DFT results

According to SG4, Ga4NAs3 (Cm) has a unit cell volume (16 atoms) of 308.7 Å³. According to r²SCAN, tetragonal Zn2Ir5SiB2 (P4/mbm, tetragonal) has a unit cell volume of 247.8 Å³ and a number of formula units Z of 2. At the r2SCAN+rVV10 level, tetragonal BiSbO2Se (I4mm, tetragonal) shows a unit cell volume of 180.8 Å³ and a number of formula units Z of 2. According to PET-OMAD-S (machine-learned potential), Sr3Mg2Au3Sn (Amm2) has a unit cell volume of 458.9 Å³, a number of formula units Z of 2 and a volume per atom of 25.49 Å³.